Simulation summary

With PBEsol+SOC, we obtain for tetragonal Mn5CoZn4 [P4/mmm] (remark: another spin order may be lower) a net magnetic moment of 17.15 μB/formula unit.
With r2SCAN, we obtain for orthorhombic diniobium carbide [Pbcn] a total moment μ_tot of 0.00 μB per formula unit.
With r2SCAN, we obtain for orthorhombic Fe4O3F5 [Cmcm] a total spin moment of 0.95 μB/formula unit.
Calculations on columbite-type magnesium metavanadate [Pbcn] with HSE06 yield a net magnetic moment per f.u. of 0.00 μB.
Calculations on K4Fe(CN)5 [Cm] with r2SCAN (remark: the magnetic order is undecided) yield a net moment of 3.0 μB/formula unit.
With r2SCAN+rVV10, we obtain for hexagonal Sc3P2Te [P6_3/mmc] a net magnetic moment of 0.00 μB/formula unit.
With r2SCAN+U, we obtain for trigonal cobalt antimonate [P-31m] a net moment per formula unit of 0.00 μB.
With HSE06, we obtain for triclinic CsS2O6F [P1] a net moment of 0.00 μB/formula unit.
Calculations on trechmannite AgAsS2 with r2SCAN yield a total magnetic moment per formula unit of 0.00 μB.
Calculations on trigonal Mo2CCl2 [P-3m1] with r2SCAN+D4 yield a total moment μ_tot of 0.00 μB per formula unit.
Calculations on orthorhombic HFeS2 [Pnnm] with LDA (remark: another spin order may be lower) yield a total moment μ_tot of 0.57 μB per formula unit.
With optB86b-vdW, we obtain for AlOI [Pca21] a net magnetic moment per f.u. of 0.00 μB.
Calculations on Na4Ba3SrTi4Ta4O24 [Cm] with r2SCAN+rVV10 yield a magnetic moment per formula unit of 0.00 μB.
Calculations on hexagonal Ru4SiGe [P-6m2] with PBE (remark: another spin order may be lower) yield a net magnetic moment per f.u. of 1.67 μB.
Calculations on rhombohedral NaTl2IrO6 [R3] with r2SCAN yield a magnetic moment of 2.01 μB/formula unit.
With r2SCAN0, we obtain for BaSiF6 [R-3m] a total magnetic moment per formula unit of 0.00 μB.